Computed values

We ran r2SCAN on Cu₂CdSiTe₂S₂ (111) (space group No. 42) and found that its specific surface energy is 0.33 J/m^2. We ran HISS on a thin film exposing the (101̄0) face of Hf₃RhPd₂Al₃ (about 12 Å thick, orientation given in the ordered crystal's axes, with platinum in place of the outermost palladium) and found that its vacuum work function is 4.17 eV. When chlorine on the oxygen site in As₂SO₆ (space group No. 18) (direct coordinates 0.12 0.09 0.37, Wyckoff symbol 4c) is calculated with HSE06, the E(+1/-1) - E_VBM is 2.56 eV and the E_CBM - E(+1/-1) is 3.24 eV. When L21 DyAu₂In is calculated with WC, the magnetic moment is 1.20 μB per atom. We ran r2SCAN on TlZnGaO₄ (space group No. 160) and found that its average atomic basin volume of thallium from Bader analysis is 15.1 Å³, its average atomic basin volume of zinc from Bader analysis is 10.4 Å³, its average atomic basin volume of gallium from Bader analysis is 8.2 Å³ and its average atomic basin volume of oxygen from Bader analysis is 13.0 Å³. When SrLaMg₄ (space group No. 216) is calculated with r2SCAN, the principal component of the electric field gradient at the strontium site is 0.00 ×10²¹ V/m², the principal component of the electric field gradient at the lanthanum site is 0.00 ×10²¹ V/m², the principal component of the electric field gradient at the magnesium site is 0.44 ×10²¹ V/m², the quadrupole asymmetry parameter for magnesium is 0.00, the absolute value of eQV_zz/h at the magnesium nucleus is 2.10 MHz and the frequency of the uppermost Mg NQR line is 0.631 MHz. When C₁₃H₁₄N₂O₂ (space group No. 2) is calculated with r²SCAN+rVV10 shifted to the HSE06 gap, the refractive index for 589 nm light polarised at an angle of 42° to the b-axis is 1.53, the refractive index for 589 nm light polarised at an angle of 48° to the b-axis is 1.90 and the refractive index at 589 nm in a direction 46° from the a axis is 2.36. We ran r²SCAN with HSE06 band edges on a hydrogen interstitial in Zn₃BeSe₄ (space group No. 215) and found that its E(+1/-1) - E_VBM is 1.51 eV and its E_CBM - E(+1/-1) is 1.48 eV. We ran r²SCAN with spin–orbit coupling on holes in Cs2TiCl6 (space group Fm-3m) and found that its Seebeck coefficient at 900 K and a carrier concentration of 1e+18 cm⁻³ is 843 uV/K, its Seebeck coefficient at 900 K and a carrier concentration of 1e+19 cm⁻³ is 645 uV/K, its Seebeck coefficient at 900 K and a carrier concentration of 1e+20 cm⁻³ is 446 uV/K and its Seebeck coefficient at 900 K and a carrier concentration of 1e+21 cm⁻³ is 249 uV/K. When C49-TiSi₂ (300 K) is calculated with r2SCAN, the third-order anharmonic force in classically sampled thermal configurations as a percent of the harmonic force is 14, the 4ph percentage of the scattering rate of heat-carrying modes is 9 and the off-diagonal contribution to lattice thermal conductivity in percent is 1. When a neutral gold-on-nickel antisite in HfNi₄Au (space group No. 216) (supercell size: 24 atoms, reference: pure elements) is calculated with LDA (remark: doubtful: it includes the strain energy of another functional's geometry), the formation energy is 0.31 eV. We ran r²SCAN+U+rVV10 on KSrMnCl₅ (space group No. 15) and found that its dNN(Mn–Cl) is 2.37 Å, its dNN(Sr–Cl) is 2.78 Å and its dNN(K–Cl) is 3.03 Å. When ilmenite-type NiMnO3 (space group R-3) is calculated with PBEsol+U (remark: without LO-TO splitting), the ω_max(Γ) is 662 cm^-1. When Hg2SICl (space group C2/m) is calculated with r²SCAN+rVV10 shifted to the HSE06 gap, the zero-frequency electronic refractive index is 2.35, the high-frequency dielectric constant ε∞ is 5.51, the refractive index at a wavelength of 589 nm is 2.56, the long-wavelength birefringence is 0.217, the birefringence at a wavelength of 589 nm is 0.251 and the photon energy hν at the 1 per micron onset of direct absorption is 2.26 eV. When Ti₅GeSi₂ (space group No. 140) is calculated with r2SCAN, the calculated band gap is 0.00 eV. When PuRhB₄ (space group No. 65) is calculated with r2SCAN, the K0 is 220 GPa. We ran r²SCAN+rVV10 on Cu₂GaSnTe₄ (space group No. 121) and found that its N(EF) is 0.32 per eV per atom. We ran r2SCAN on Nb₂B₃ (space group No. 63) and found that its heat of formation is -0.82 eV atom⁻¹. When CaHfW₂N₆ (100) (space group No. 15) is calculated with r2SCAN, the specific surface energy is 1.48 J/m^2. We ran PBEsol on ZrIn₃ (space group No. 139) and found that its lowest zone-centre optic mode frequency (negative when imaginary) is 78.89 cm^-1. When Os on Hf's site in amorphous HfO2 (mean over sites) is calculated with HSE06 (remark: this method failed its lab check; a learned potential made the glass), the E(-1/-2) - E_VBM is 3.99 eV and the E_CBM - E(-1/-2) is 1.63 eV. When SrYAgSe₂S (space group No. 63) is calculated with r2SCAN, the specific heat at constant volume at 298 K is 0.302 J/(g K). We ran TASK on C5FeO5 (space group C2/c) (at 1 GPa) and found that its calculated band gap is 4.39 eV. When Y₂Ni₂Ir₅ (space group No. 166) is calculated with r2SCAN, the interband part of Im ε(ω) at a photon energy of 3 eV is 17 and the interband part of Im ε(ω) at a photon energy of 5 eV is 5.6. When erbium on the calcium site in CaB₄S₇ (space group No. 31) (in the growth limit that most favours this defect) is calculated with r²SCAN with HSE06 band edges, the formation energy (EF = Eg/2) is 1.33 eV. We ran r²SCAN+rVV10 on CaThCl₆ (space group No. 148) and found that its formation energy relative to the convex hull is 54 meV atom⁻¹, its cohesive energy per atom is 4.67 eV atom⁻¹, its ρ_calc is 3.44 g/cm^3 and its SOC-corrected formation energy is -2.617 eV atom⁻¹. We ran r2SCAN on ScHf2Pd4Si4 (space group Immm) and found that its N(EF) with SOC is 0.46 per eV per atom. We ran HSE06 on a carbon–beryllium defect pair (Cᵢ–Be_C) in diamond (C) (remark: another spin is within 0.1 eV) and found that its magnetic moment (q = -2) is 0 μB. When CaSmCuO₃Cl (space group No. 129) is calculated with HSE06 (remark: 4f moments left out), the largest unsigned sphere-projected magnetic moment among copper sites is 0.67 μB. We ran HSE06 on a thin film exposing the (001) face of Pd₈Al (approximately 8 Å thick, with In on the outermost Al sites) and found that its vacuum work function is 4.98 eV. We ran PBEsol on CaCuAg₅ (space group No. 119) and found that its magnetic moment is 0.00 μB per atom. We ran MGGAC on Cd₃Zn₃S₄Se₂ (space group No. 12) and found that its calculated lowest direct band-gap energy E_dir is 1.201 eV.